formula & space group & case & theory & remark & result & lab value \\
\hline
R-3m NaLuS2(10-14)/F-43m ThNiSn(110) heterointerface & - & - & r2SCAN+rVV10 with HSE06 band edges & - & barrier height for holes going from NaLuS2 to ThNiSn -2.29 eV; barrier height for electrons going from ThNiSn to NaLuS2 0.72 eV & - \\
YAg(CO3)2 & C2/c & - & r2SCAN & - & highest longitudinal-optic (LO) polar mode frequency 1631 1/cm & - \\
tetragonal TaCoNi2 & I4/mmm & - & EAM (force field) & - & lowest zone-center optical phonon frequency (negative if imaginary) 160.6 1/cm & - \\
monoclinic NiPt3Si4 & P2_1/m & Si 2p core electrons, reference: silicon, in space group 227 & r2SCAN & - & core-level binding energy referenced to the Fermi level 100.00 eV; binding energy shift ΔEB 1.21 eV; initial-state contribution to the core-level shift 1.61 eV; BE shift due to core-hole screening -0.40 eV & - \\
tetragonal Ag2CdSiTe4 & I-42m & - & r2SCAN+rVV10 & - & highest lattice vibrational frequency 359 1/cm; ωLO,max at Γ 359 1/cm; phonon band center 125 1/cm; first-moment Debye temperature 239 K; widest gap in the phonon density of states 166 1/cm; zero-point vibrational energy (ZPVE) 23.2 meV per atom & - \\
monoclinic potassium thiogallate & C2/c & - & r2SCAN & - & number of electrons in occupied 3p states per K atom 6.0; mean energy of the filled potassium 3p states measured from the valence band edge -12.87 eV; number of electrons in occupied 4s states per Ga atom 0.9; mean energy of the filled gallium 4s states measured from the valence band edge -7.04 eV; number of electrons in occupied 4p states per Ga atom 1.7; number of electrons in occupied 3p states per S atom 4.8 & - \\
cubic lead(II) fluoride & - & - & revTPSS & - & bulk elastic modulus 72 GPa & bulk modulus 61.07 GPa (fluorite, single crystal, from stiffness constants) \\
orthorhombic C3H5N3O8 & Cmc2_1 & at p = 4 GPa & r2SCAN+D4 & doubtful & CBM effective mass 6.35 m0 & - \\
monoclinic Sc2STe2 & Cm & 2D sheet, 1L & r2SCAN+D3(BJ) & - & energy of cleavage 0.34 J/m2 & - \\
monoclinic Na2Sr2USe6 & C2/m & - & r2SCAN+rVV10 & - & shortest U–Se distance 2.69 Å; shortest Na–Se distance 2.98 Å; shortest Sr–Se distance 3.05 Å & - \\
trimeric TcOF4 & - & - & HSE06 & - & maximum magnitude of the atomic-sphere moment μ(Tc) 0.45 μ_B & - \\
KAc(SO4)2 & P-1 & - & r2SCAN & - & shortest S–O distance 1.47 Å; shortest Ac–O distance 2.57 Å; shortest K–O distance 2.74 Å & - \\
C16H14F6N4O6S2Te2 & P-1 & - & r2SCAN+rVV10 & - & CBM effective mass 3.60 m0 & - \\
tetragonal RhAu3Zn4 & P4/mmm & - & r2SCAN & - & number of electrons in occupied 4d states per Rh atom 8.8; centre of gravity of the occupied Rh 4d states with respect to the Fermi energy -2.30 eV; number of electrons in occupied 5d states per Au atom 9.8; centre of gravity of the occupied Au 5d states with respect to the Fermi energy -5.14 eV; number of electrons in occupied 3d states per Zn atom 10; centre of gravity of the occupied Zn 3d states with respect to the Fermi energy -7.67 eV & - \\
tetragonal AuGeSb2 & I-42d & - & r2SCAN+rVV10 & - & shortest Au–Sb distance 2.65 Å; shortest Ge–Sb distance 2.67 Å & - \\
sphalerite (zinc sulphide) & - & Va_Zn-Ag_Zn & HSE06 & Ag_Zn–v_Zn(+1) can rearrange into a lower defect; the host may rearrange around Ag_Zn–v_Zn(+1); the host may rearrange around Ag_Zn–v_Zn(0); Ag_Zn–v_Zn can rearrange into a lower defect & trap level Et − Ev (+1/0) 0.11 eV; trap depth Ec − Et (+1/0) 3.27 eV & - \\
cubic MnCu7 & Fm-3m & - & PBEsol & - & bulk resistivity at room temperature 8.5 uOhm cm & - \\
Ti5Pt2C3 & R-3m & - & r2SCAN & - & absorption cross section per unit volume of a small sphere in water from 400 to 700 nm 13 μm²/μm³; absorption cross section per unit volume of a small sphere in water from 700 to 1350 nm 5.9 μm²/μm³ & - \\
monoclinic Sr2ZnAsN & P2_1/m & at 300 kelvin & r2SCAN & - & a-axis lattice thermal conductivity 3.3 W/m·K; b-direction phonon thermal conductivity kph 5.2 W/m·K; phonon thermal conductivity parallel to c 2.6 W/m·K & - \\
orthorhombic YAsSe & Pnma & hole carriers & r2SCAN with spin–orbit coupling & The undoped crystal's own electrons and holes change the coefficient by 10 μV/K or more up to 10¹⁹ per cm³ at 300 K, up to 10²⁰ at 600 K and up to 10²⁰ at 900 K, and the second set's often at heavier doping and lower temperature too. Those values, of which some even have their sign reversed, hang on the gap, and on giving electrons and holes the same relaxation time. r2SCAN usually makes a gap too narrow & Seebeck coefficient (1e+18 cm⁻³ doping, 900 K) -116 μV/K; Seebeck coefficient (1e+19 cm⁻³ doping, 900 K) -102 μV/K; Seebeck coefficient (1e+20 cm⁻³ doping, 900 K) 38 μV/K; Seebeck coefficient (1e+21 cm⁻³ doping, 900 K) 105 μV/K & - \\
crystalline Zr3TaN4 gate on a-Al2O3, interfacial oxygen 2 nm⁻² & - & - & r2SCAN with HSE06 band edges & a learned potential made the glass; doubtful & hole Schottky barrier 4.301 eV & - \\
monoclinic BaCuBr3 & P2_1/c & - & r2SCAN+rVV10 & - & CBM effective mass 0.43 m0 & - \\
hexagonal MgIrB & P6_222 & - & r2SCAN & - & absorption cross section per unit volume of a small sphere in water from 400 to 700 nm 11 μm²/μm³; absorption cross section per unit volume of a small sphere in water from 700 to 1350 nm 5.0 μm²/μm³ & - \\
rhombohedral CuNi2GeO6 & R3 & point defect Va_O (q = 0) (site 2 of 2), 40 atoms/cell & PBEsol & doubtful & DOS near EF (about ±0.4 eV) 0.504 states/eV per atom; spin polarization P close to the Fermi level 33.63 %; total spin magnetic moment of the cell 3.781 μ_B; largest atomic spin magnetic moment 1.149 μ_B & - \\
monoclinic Cu2CdSnTe3S & Cm & - & r2SCAN+rVV10 & - & principal component of the electric field gradient at the copper site -2.00 ×10²¹ V/m²; Cu quadrupolar asymmetry parameter ηQ 0.33; Cu quadrupolar coupling constant CQ (absolute value) 10.7 MHz; highest zero-field quadrupole resonance frequency of the Cu nuclei 5.43 MHz; principal component of the electric field gradient at the cadmium site -1.40 ×10²¹ V/m²; Cd quadrupolar asymmetry parameter ηQ 0.01 & - \\
CoAlF5 & Immm & - & MACE-MPA-0 (machine-learned potential) & - & lowest zone-center optical phonon frequency (negative if imaginary) 60.76 1/cm & - \\
rhombohedral Li2HfWO6 & R3 & - & HSE06 & - & calculated direct gap Eg^dir 4.75 eV & - \\
Fe3Co3Pt2 & Pmm2 & - & PBEsol+DMFT & - & largest paramagnetic-state d-shell local moment at long times 1.994 μ_B; largest instantaneous d-electron local moment 2.493 μ_B & - \\
monoclinic Zn4O(AsO4)2 & P2_1/c & - & r2SCAN & - & energy above hull (E_hull) 0.0 meV per atom; cohesive energy per atom 4.02 eV per atom; ρ_calc 5.15 g cm⁻³ & - \\
monoclinic Ca2Ti3O8 & C2/m & point defect O_i & r2SCAN with HSE06 band edges & further charges may be stable & zero-phonon line energy E_ZPL for capture of an electron by the defect with charge -1 2.34 eV; E_rel (e⁻ capture at q = -1) 1.47 eV; mean energy of the phonons coupled to electron capture by a center of charge -1 68 meV; lower bound on the HR factor for electron capture at charge -1 21.5; configuration-coordinate crossing-point barrier for electron capture by the -1 charge state 0.13 eV; emission peak energy for radiative electron capture in charge state -1 0.87 eV & - \\
tetragonal RuSb2O6 & P4_2/mnm & - & r2SCAN & - & ρ_calc 6.98 g cm⁻³; energy relative to the most stable decomposition products 92 meV per atom; cohesive energy per atom 4.47 eV per atom; D(EF) 0.32 per eV per atom & - \\
orthorhombic LiBiMgO4 & Imma & - & r2SCAN & - & electron effective mass for density of states calculations 0.40 m0; conduction band effective density of states Nc at 300 K 6.3e+18 per cm³; ΔE to next CB 1.26 eV; mh* 4.3 m0; hole density-of-states effective mass 15 m0; VB effective density of states at 300 K 1.5e+21 per cm³ & - \\